First-principles data

We ran r²SCAN on La6Pd13Zn4 (space group Im-3m) and found that its V$_{zz}$ at the La nucleus is 8.77 ×10²¹ V/m², its La-site field-gradient asymmetry parameter is 0.00, its size of the La NMR quadrupolar coupling C$_{Q}$ is 43.7 MHz, its highest nuclear quadrupole resonance frequency of lanthanum is 9.36 MHz, its V$_{zz}$ at the Zn nucleus is 8.33 ×10²¹ V/m² and its Zn-site field-gradient asymmetry parameter is 0.00.